Simulation summary

compound  symmetry  case  method  remark  result
PbSi5  Fmm2  at 0.5 GPa  r²SCAN  -  electronic DOS in a window of about ±0.4 eV centered on the Fermi energy 0.092 states/eV per atom
MnP-type iridium monosilicide  Pnma  -  r²SCAN  -  B/G ratio 2.39; P-wave velocity V_P 5.23 km s⁻¹; transverse acoustic velocity 2.71 km s⁻¹; Debye sound velocity v_D 3.03 km s⁻¹; Debye temperature (Θ_D) 374 K; amorphous limit of the lattice thermal conductivity 1.0 W m⁻¹ K⁻¹
CsNaPuF6  P-31c  -  HSE06  -  theoretical band-gap energy 3.99 eV
SrYPt₂Zn₂  P3̄m1  -  r²SCAN  -  imaginary part of the interband dielectric function at 0.5 eV 40; imaginary part of the interband dielectric function at 0.75 eV 20; imaginary part of the interband dielectric function at 1 eV 18; imaginary part of the interband dielectric function at 1.25 eV 16; imaginary part of the interband dielectric function at 1.5 eV 18; imaginary part of the interband dielectric function at 2 eV 15
InSe₃  P1  Sb(Se), 1a site (0.98, 0.73, 0.35), most favorable growth conditions for the defect  r2SCAN+rVV10 with HSE06 band edges  further charges may be stable  midgap formation energy 0.78 eV
Na3WF7  Cm  -  r2SCAN+U  -  Curie temperature 0.38 K; MFA critical temperature T_c 0.57 K; Curie–Weiss θ 0.57 K; spin-wave bandwidth 0.29 meV; spin-wave exchange stiffness D 0.59 meV Å²; magnetic exchange stiffness (A_ex) 0.00 pJ/m
SrCoSb₂S₅  I4/mcm  -  r²SCAN  -  V/N 23.4 Å^3/atom
SnSe(010) [Cmcm] grown on cubic InP(100)  -  -  r2SCAN+rVV10 with HSE06 band edges  -  valence band offset (film relative to the substrate) 0.463 eV; conduction band offset (film relative to the substrate) -0.429 eV
CrAl5  C2/c  Mn substituting for Cr, 1 in 6  HSE06  -  electronic DOS in a window of about ±0.4 eV centered on the Fermi energy 0.403 states/eV per atom; spin polarisation in the vicinity of the Fermi level -2.17 %; total spin moment per cell 20.07 μ_B; largest atomic spin magnetic moment 4.025 μ_B
BaLaFeNbO6  I-4  -  r2SCAN+U  -  formation energy -3.06 eV per atom
RaPbSe2  R-3m  -  PET-MAD-S 1.6 (machine-learned potential)  -  lowest Γ-point phonon frequency excluding acoustic modes (imaginary reported as negative) 45.63 1/cm
KCo2Se3  P21/m  -  r²SCAN  -  V/N 22.0 Å^3/atom